Computed values

## hexagonal W$_{2}$N$_{3}$, sheet, 2 layers
HSE06+D3(BJ) results
N(E) within ~0.2 eV of E$_{F}$: 0.282 states/eV per atom

## NbGe (space group #194)
HISS+SOC results
N(E) within ~0.2 eV of E$_{F}$: 0.782 states/eV per atom
⟨v$_{F}$⟩: 4.548 10⁵ m/s

## TaPt (space group P4/mmm)
rMS-RPBEl results
N(E) within ~0.2 eV of E$_{F}$: 0.529 states/eV per atom
⟨v$_{F}$⟩: 6.408 10⁵ m/s

## gamma-Nb$_{4}$N$_{3}$ (space group #139), +4.5% shear strain between [001] and [100]
DFT-PBEsol results
N(E) within ~0.2 eV of E$_{F}$: 0.389 states/eV per atom
strain energy: 7.269 meV atom⁻¹
shear stress: 4.528 GPa

## MgAu$_{2}$Ga (space group #194), +1.5% biaxial strain in the (11-20) plane, other dimensions held
WC results
N(E) within ~0.2 eV of E$_{F}$: 0.223 states/eV per atom
strain energy: 5.927 meV atom⁻¹
mean in-plane stress (negative in compression): 3.405 GPa

## Ga2C (space group P63/mmc)
mBEEF results
N(E) within ~0.2 eV of E$_{F}$: 0.070 states/eV per atom

## MgAu$_{2}$Al (space group #123)
AM05 results
N(E) within ~0.2 eV of E$_{F}$: 0.262 states/eV per atom
⟨v$_{F}$⟩: 12.18 10⁵ m/s

## Ti4PdCu (space group P4/mmm)
DFT-PBEsol results
N(E) within ~0.2 eV of E$_{F}$: 0.561 states/eV per atom

## B20 MnSi
EV93 results
N(E) within ~0.2 eV of E$_{F}$: 0.520 states/eV per atom
spin polarization near the Fermi level: -68.05 %
largest local magnetic moment (spin contribution): 1.071 μ_B
experiment: ordered moment 0.4 μB (B20, for Mn, approximate, helical ordered state)

## Hf$_{2}$FeCo$_{6}$ (space group #12)
mBEEF results
N(E) within ~0.2 eV of E$_{F}$: 0.740 states/eV per atom
spin polarization near the Fermi level: -40.96 %
largest local magnetic moment (spin contribution): 2.364 μ_B

## Co$_{4}$PdCu (space group #174), on the lattice of Co4NiCu
DFT-HSE06 results
N(E) within ~0.2 eV of E$_{F}$: 0.368 states/eV per atom
spin polarization near the Fermi level: -42.62 %
largest local magnetic moment (spin contribution): 2.119 μ_B

## SrBa3Au4 (space group P3m1), on the lattice of SrCa3Au4
DFT-PBEsol results
N(E) within ~0.2 eV of E$_{F}$: 0.668 states/eV per atom
G$_{VRH}$: 9.41 GPa
isotropic Young's modulus in the Voigt–Reuss–Hill (VRH) scheme: 25.32 GPa
elastic tensor component C$_{11}$: 88.96 GPa
elastic tensor component C$_{12}$: 69.78 GPa
elastic tensor component C$_{13}$: 24.11 GPa

## RuAl3 (space group Pm-3n)
LAK results
N(E) within ~0.2 eV of E$_{F}$: 0.344 states/eV per atom

## NaPoSe$_{2}$ (space group #141), (101) surface plane, 5.3 Å film
DFT-HSE06 results
N(E) within ~0.2 eV of E$_{F}$: 0.328 states/eV per atom

## ordered Zr$_{0.5}$Ti$_{0.5}$As (space group #186)
AM05 results
N(E) within ~0.2 eV of E$_{F}$: 0.398 states/eV per atom

## Pd$_{5}$ZnAl$_{2}$ (space group #65)
DFT (LDA) results
N(E) within ~0.2 eV of E$_{F}$: 0.188 states/eV per atom